DFT results

compound; space group; case; functional; remark; result
Fe10O11F9; P1; -; r2SCAN+U; -; "electrons per atom (filled shells, Fe 3d) 5.6; band centre from the valence band top (filled shells, Fe 3d) -5.78 eV; electrons per atom (filled shells, O 2p) 5.1; band centre from the valence band top (filled shells, O 2p) -2.65 eV; electrons per atom (filled shells, F 2p) 5.7; band centre from the valence band top (filled shells, F 2p) -4.51 eV"
NbCr2C2N; Amm2; -; PET-OMat-S (machine-learned potential); -; volume 9.2 Å³/atom
Cr5Te6Se2; C2/m; -; r2SCAN; metallic, and in good metals electrons carry most of the heat; "bulk over shear modulus 1.77; longitudinal sound speed 3.53 km/s; transverse sound speed 2.00 km/s; mean sound speed 2.23 km/s; Debye temperature 227 K; minimum lattice thermal conductivity 0.49 W/(m K)"
Aurivillius-phase SrBi2Ta2O9; Cmc21; (110) surface, ending in BiO over O; r2SCAN; -; "filled surface states above valence top 0.72 eV; tensile surface stress averaged over directions -0.7 N/m"